* wurtzite HgS [P63mc]: r2SCAN+rVV10 electronic DOS at the Fermi energy 0.003 per eV per atom